Calculated properties

| Formula | Space group | Theory | Unit cell volume [Å³] | Number of formula units Z |
|---|---|---|---|---|
| germanium telluride | P6₃mc, hexagonal | optB86b-vdW | 226.9 | 4 |